When Sr₂MgPt₃Si₄ in No. 115 is calculated with DFT (r2SCAN), the ħω_p is 4.73 eV, the Fermi-surface rms average of v_F is 6.43 ×10⁵ m/s, the resistivity–mean free path product (ρλ) is 14.7 ×10⁻¹⁶ Ω m², the minimum plasma frequency is 3.40 eV, the max. plasma freq. is 5.27 eV and the resistivity × MFP along the best axis is 12.0 ×10⁻¹⁶ Ω m². When Ti₃PdN in No. 221 is calculated with DFT (r2SCAN), the ħω_p is 3.44 eV, the Fermi-surface rms average of v_F is 3.83 ×10⁵ m/s and the resistivity–mean free path product (ρλ) is 16.6 ×10⁻¹⁶ Ω m². We ran DFT (r2SCAN) on Au2ZrGa in Fm-3m and found that its ħω_p is 5.68 eV, its Fermi-surface rms average of v_F is 8.66 ×10⁵ m/s and its resistivity–mean free path product (ρλ) is 13.3 ×10⁻¹⁶ Ω m². When LaPtGa in P-6m2 is calculated with DFT (r2SCAN), the ħω_p is 4.63 eV, the Fermi-surface rms average of v_F is 5.64 ×10⁵ m/s, the resistivity–mean free path product (ρλ) is 13.5 ×10⁻¹⁶ Ω m², the minimum plasma frequency is 4.34 eV, the max. plasma freq. is 4.76 eV and the resistivity × MFP along the best axis is 12.1 ×10⁻¹⁶ Ω m². We ran DFT (r2SCAN) on Ba₂RhRuO₆ in No. 12 and found that its ħω_p is 0.99 eV, its Fermi-surface rms average of v_F is 2.44 ×10⁵ m/s, its resistivity–mean free path product (ρλ) is 140 ×10⁻¹⁶ Ω m², its minimum plasma frequency is 0.66 eV, its max. plasma freq. is 1.13 eV and its resistivity × MFP along the best axis is 117 ×10⁻¹⁶ Ω m². When InHf₅S₈ in No. 12 is calculated with DFT (r2SCAN), the ħω_p is 2.22 eV, the Fermi-surface rms average of v_F is 2.70 ×10⁵ m/s, the resistivity–mean free path product (ρλ) is 29.9 ×10⁻¹⁶ Ω m², the minimum plasma frequency is 1.32 eV, the max. plasma freq. is 3.21 eV and the resistivity × MFP along the best axis is 15.1 ×10⁻¹⁶ Ω m². When Ti₂Zn in No. 63 is calculated with DFT (r2SCAN), the ħω_p is 2.08 eV, the Fermi-surface rms average of v_F is 1.96 ×10⁵ m/s, the resistivity–mean free path product (ρλ) is 25.0 ×10⁻¹⁶ Ω m², the minimum plasma frequency is 1.45 eV, the max. plasma freq. is 2.42 eV and the resistivity × MFP along the best axis is 17.2 ×10⁻¹⁶ Ω m². When Sr2Cu3AuGe4 in P-4m2 is calculated with DFT (r2SCAN), the ħω_p is 5.59 eV, the Fermi-surface rms average of v_F is 7.88 ×10⁵ m/s, the resistivity–mean free path product (ρλ) is 12.8 ×10⁻¹⁶ Ω m², the minimum plasma frequency is 4.64 eV, the max. plasma freq. is 6.02 eV and the resistivity × MFP along the best axis is 11.1 ×10⁻¹⁶ Ω m². When Nb₄GaGeC₂ in No. 187 is calculated with DFT (r2SCAN), the ħω_p is 4.19 eV, the Fermi-surface rms average of v_F is 5.42 ×10⁵ m/s, the resistivity–mean free path product (ρλ) is 16.0 ×10⁻¹⁶ Ω m², the minimum plasma frequency is 2.87 eV, the max. plasma freq. is 4.71 eV and the resistivity × MFP along the best axis is 12.7 ×10⁻¹⁶ Ω m². When Zr₅Rh in No. 123 is calculated with DFT (r2SCAN), the ħω_p is 4.29 eV, the Fermi-surface rms average of v_F is 3.83 ×10⁵ m/s, the resistivity–mean free path product (ρλ) is 10.9 ×10⁻¹⁶ Ω m², the minimum plasma frequency is 2.84 eV, the max. plasma freq. is 4.86 eV and the resistivity × MFP along the best axis is 8.62 ×10⁻¹⁶ Ω m². When Er₂Pt in No. 62 is calculated with DFT (r2SCAN), the ħω_p is 2.57 eV, the Fermi-surface rms average of v_F is 2.67 ×10⁵ m/s, the resistivity–mean free path product (ρλ) is 21.4 ×10⁻¹⁶ Ω m², the minimum plasma frequency is 1.83 eV, the max. plasma freq. is 3.15 eV and the resistivity × MFP along the best axis is 14.2 ×10⁻¹⁶ Ω m². We ran DFT (r2SCAN) on NbWMo₂ in No. 225 and found that its ħω_p is 7.43 eV, its Fermi-surface rms average of v_F is 8.21 ×10⁵ m/s and its resistivity–mean free path product (ρλ) is 7.75 ×10⁻¹⁶ Ω m². When Ca₃ScMg₄ in No. 123 is calculated with DFT (r2SCAN), the ħω_p is 4.44 eV, the Fermi-surface rms average of v_F is 5.40 ×10⁵ m/s, the resistivity–mean free path product (ρλ) is 14.3 ×10⁻¹⁶ Ω m², the minimum plasma frequency is 4.28 eV, the max. plasma freq. is 4.52 eV and the resistivity × MFP along the best axis is 14.0 ×10⁻¹⁶ Ω m². When Sr4Pt2Ga3 in C2/m is calculated with DFT (r2SCAN), the ħω_p is 2.91 eV, the Fermi-surface rms average of v_F is 4.87 ×10⁵ m/s, the resistivity–mean free path product (ρλ) is 30.6 ×10⁻¹⁶ Ω m², the minimum plasma frequency is 2.26 eV, the max. plasma freq. is 3.70 eV and the resistivity × MFP along the best axis is 21.2 ×10⁻¹⁶ Ω m². When TbCu₂Ge₂ in No. 139 is calculated with DFT (r2SCAN), the ħω_p is 4.88 eV, the Fermi-surface rms average of v_F is 8.05 ×10⁵ m/s, the resistivity–mean free path product (ρλ) is 17.3 ×10⁻¹⁶ Ω m², the minimum plasma frequency is 4.71 eV, the max. plasma freq. is 4.97 eV and the resistivity × MFP along the best axis is 16.0 ×10⁻¹⁶ Ω m². When Ti₅Rh₄Zn in No. 123 is calculated with DFT (r2SCAN), the ħω_p is 4.55 eV, the Fermi-surface rms average of v_F is 3.26 ×10⁵ m/s, the resistivity–mean free path product (ρλ) is 8.18 ×10⁻¹⁶ Ω m², the minimum plasma frequency is 2.68 eV, the max. plasma freq. is 5.24 eV and the resistivity × MFP along the best axis is 6.26 ×10⁻¹⁶ Ω m². We ran DFT (r2SCAN) on Sc₄GeTe₂S in No. 10 and found that its ħω_p is 3.17 eV, its Fermi-surface rms average of v_F is 4.52 ×10⁵ m/s, its resistivity–mean free path product (ρλ) is 23.3 ×10⁻¹⁶ Ω m², its minimum plasma frequency is 2.07 eV, its max. plasma freq. is 3.84 eV and its resistivity × MFP along the best axis is 16.8 ×10⁻¹⁶ Ω m². When Pt2AuB2 in I4/mmm is calculated with DFT (r2SCAN), the ħω_p is 6.01 eV, the Fermi-surface rms average of v_F is 8.99 ×10⁵ m/s, the resistivity–mean free path product (ρλ) is 12.8 ×10⁻¹⁶ Ω m², the minimum plasma frequency is 4.04 eV, the max. plasma freq. is 6.78 eV and the resistivity × MFP along the best axis is 10.2 ×10⁻¹⁶ Ω m². We ran DFT (r2SCAN) on Y2Pd2Si in C2/c and found that its ħω_p is 2.00 eV, its Fermi-surface rms average of v_F is 2.85 ×10⁵ m/s, its resistivity–mean free path product (ρλ) is 37.1 ×10⁻¹⁶ Ω m², its minimum plasma frequency is 1.91 eV, its max. plasma freq. is 2.15 eV and its resistivity × MFP along the best axis is 33.6 ×10⁻¹⁶ Ω m². When NiPt in No. 2 is calculated with DFT (r2SCAN), the ħω_p is 4.59 eV, the Fermi-surface rms average of v_F is 3.46 ×10⁵ m/s, the resistivity–mean free path product (ρλ) is 10.5 ×10⁻¹⁶ Ω m², the minimum plasma frequency is 4.11 eV, the max. plasma freq. is 5.04 eV and the resistivity × MFP along the best axis is 8.55 ×10⁻¹⁶ Ω m². We ran DFT (r2SCAN) on Au₈In₂Sn in No. 71 and found that its ħω_p is 5.59 eV, its Fermi-surface rms average of v_F is 9.12 ×10⁵ m/s, its resistivity–mean free path product (ρλ) is 15.1 ×10⁻¹⁶ Ω m², its minimum plasma frequency is 5.08 eV, its max. plasma freq. is 6.49 eV and its resistivity × MFP along the best axis is 11.5 ×10⁻¹⁶ Ω m². When RhIrZnSn in No. 216 is calculated with DFT (r2SCAN), the ħω_p is 5.01 eV, the Fermi-surface rms average of v_F is 5.35 ×10⁵ m/s and the resistivity–mean free path product (ρλ) is 14.3 ×10⁻¹⁶ Ω m². We ran DFT (r2SCAN) on SrNi2AsN in Cmcm and found that its ħω_p is 2.17 eV, its Fermi-surface rms average of v_F is 2.45 ×10⁵ m/s, its resistivity–mean free path product (ρλ) is 28.1 ×10⁻¹⁶ Ω m², its minimum plasma frequency is 1.60 eV, its max. plasma freq. is 2.87 eV and its resistivity × MFP along the best axis is 17.8 ×10⁻¹⁶ Ω m². When V₆FeCo in No. 200 is calculated with DFT (r2SCAN), the ħω_p is 3.22 eV, the Fermi-surface rms average of v_F is 2.79 ×10⁵ m/s and the resistivity–mean free path product (ρλ) is 13.8 ×10⁻¹⁶ Ω m². We ran DFT (r2SCAN) on Sc₂ZrNiCu₂In₃ in No. 38 and found that its ħω_p is 2.71 eV, its Fermi-surface rms average of v_F is 3.23 ×10⁵ m/s, its resistivity–mean free path product (ρλ) is 23.0 ×10⁻¹⁶ Ω m², its minimum plasma frequency is 1.18 eV, its max. plasma freq. is 4.25 eV and its resistivity × MFP along the best axis is 10.2 ×10⁻¹⁶ Ω m². We ran DFT (r2SCAN) on LaPd₆Si₄ in No. 187 and found that its ħω_p is 3.68 eV, its Fermi-surface rms average of v_F is 4.62 ×10⁵ m/s, its resistivity–mean free path product (ρλ) is 18.3 ×10⁻¹⁶ Ω m², its minimum plasma frequency is 3.29 eV, its max. plasma freq. is 4.37 eV and its resistivity × MFP along the best axis is 12.2 ×10⁻¹⁶ Ω m². We ran DFT (r2SCAN) on NbV2Al2 in C2/m and found that its ħω_p is 3.27 eV, its Fermi-surface rms average of v_F is 3.80 ×10⁵ m/s, its resistivity–mean free path product (ρλ) is 18.5 ×10⁻¹⁶ Ω m², its minimum plasma frequency is 2.38 eV, its max. plasma freq. is 4.13 eV and its resistivity × MFP along the best axis is 12.1 ×10⁻¹⁶ Ω m². We ran DFT (r2SCAN) on ZrRuGa2 in P21/m and found that its ħω_p is 3.60 eV, its Fermi-surface rms average of v_F is 3.86 ×10⁵ m/s, its resistivity–mean free path product (ρλ) is 16.3 ×10⁻¹⁶ Ω m², its minimum plasma frequency is 2.52 eV, its max. plasma freq. is 4.24 eV and its resistivity × MFP along the best axis is 12.6 ×10⁻¹⁶ Ω m². We ran DFT (r2SCAN) on Sr₂MgCu₃Ga₄ in No. 115 and found that its ħω_p is 5.46 eV, its Fermi-surface rms average of v_F is 6.62 ×10⁵ m/s, its resistivity–mean free path product (ρλ) is 11.4 ×10⁻¹⁶ Ω m², its minimum plasma frequency is 4.41 eV, its max. plasma freq. is 5.92 eV and its resistivity × MFP along the best axis is 9.35 ×10⁻¹⁶ Ω m². When EuMgPb₂ in No. 123 is calculated with DFT (r2SCAN), the ħω_p is 4.61 eV, the Fermi-surface rms average of v_F is 6.86 ×10⁵ m/s, the resistivity–mean free path product (ρλ) is 16.8 ×10⁻¹⁶ Ω m², the minimum plasma frequency is 4.53 eV, the max. plasma freq. is 4.76 eV and the resistivity × MFP along the best axis is 15.4 ×10⁻¹⁶ Ω m². When MgCr6Ge6 in Amm2 is calculated with DFT (r2SCAN), the ħω_p is 1.57 eV, the Fermi-surface rms average of v_F is 2.47 ×10⁵ m/s, the resistivity–mean free path product (ρλ) is 51.5 ×10⁻¹⁶ Ω m², the minimum plasma frequency is 0.96 eV, the max. plasma freq. is 2.18 eV and the resistivity × MFP along the best axis is 28.6 ×10⁻¹⁶ Ω m². We ran DFT (r2SCAN) on ScPd₁₂In₃ in No. 123 and found that its ħω_p is 3.97 eV, its Fermi-surface rms average of v_F is 3.71 ×10⁵ m/s, its resistivity–mean free path product (ρλ) is 13.5 ×10⁻¹⁶ Ω m², its minimum plasma frequency is 2.97 eV, its max. plasma freq. is 4.38 eV and its resistivity × MFP along the best axis is 11.7 ×10⁻¹⁶ Ω m².